Calculated properties

| Formula | Space group | Theory | Cohesive energy by the RPA [eV per atom] | Formation energy by the RPA [eV per atom] |
|---|---|---|---|---|
| LiZnBO$_3$ | Cc | the RPA on formation and cohesion (on r2SCAN's orbitals) | 4.89 | -2.303 |